Simulation summary

1. Rh₃Ni in P6̄m2: PBEsol lowest optical phonon at the zone centre (negative if imaginary) 101.2 cm⁻¹, mean linear thermal expansion coefficient at 300 K 8.434 10⁻⁶/K, thermal expansion coefficient across the c axis at 300 K 7.581 10⁻⁶/K, thermal expansion coefficient along the c axis at 300 K 10.14 10⁻⁶/K, mean Grüneisen parameter at 300 K 2.183, heat capacity at constant pressure at 300 K 100.28 J/(mol K)
2. inverse perovskite Ti₃InC: PBEsol lowest optical phonon at the zone centre (negative if imaginary) 169.2 cm⁻¹, mean linear thermal expansion coefficient at 300 K 6.783 10⁻⁶/K, mean Grüneisen parameter at 300 K 1.356, heat capacity at constant pressure at 300 K 107.30 J/(mol K), entropy at 298.15 K 121.95 J/(mol K)